Crystal  Space group  Functional  Result
SrAl2O4  C2  r2SCAN + spin-orbit coupling  valence spin splitting 0.00 meV; conduction spin splitting 0.00 meV
NaTl₄In₃Br₈  R-3m  r2SCAN + spin-orbit coupling  valence spin splitting 0.00 meV; valence spin splitting coefficient α 0.00 eV Å; conduction spin splitting 0.00 meV; conduction spin splitting coefficient α 0.00 eV Å
potassium calcium carbonate fluoride  P-6m2  r2SCAN + spin-orbit coupling  valence spin splitting 0.00 meV; conduction spin splitting 0.00 meV
KPb₂P₅O₁₅  Pc  r2SCAN + spin-orbit coupling  valence spin splitting 0.00 meV; conduction spin splitting 13 meV; conduction spin splitting coefficient α 0.14 eV Å
K3Sr2SbO6  C2/m  r2SCAN + spin-orbit coupling  valence spin splitting 0.00 meV; valence spin splitting coefficient α 0.00 eV Å; conduction spin splitting 0.00 meV; conduction spin splitting coefficient α 0.00 eV Å
potassium tetracyanoplatinate  Pccn  r2SCAN + spin-orbit coupling  valence spin splitting 0.00 meV; valence spin splitting coefficient α 0.00 eV Å; conduction spin splitting 0.00 meV; conduction spin splitting coefficient α 0.00 eV Å
Rb₂ZrBr₈  C2/m  r2SCAN + spin-orbit coupling  valence spin splitting 0.00 meV; valence spin splitting coefficient α 0.00 eV Å; conduction spin splitting 0.00 meV; conduction spin splitting coefficient α 0.00 eV Å
CaIn₂Si₂O₈  P2₁/c  r2SCAN + spin-orbit coupling  valence spin splitting 0.00 meV; valence spin splitting coefficient α 0.00 eV Å; conduction spin splitting 0.00 meV; conduction spin splitting coefficient α 0.00 eV Å